First-principles data

compound & symmetry & method & enthalpy of formation [eV atom⁻¹] \\
\hline
Ti2CCl2 & P-3m1 & r²SCAN+D3(BJ) & -1.67 \\
tetragonal Ca₂MgAu₄Sn₃ & P4̄m2 & DFT (r2SCAN) & -0.57 \\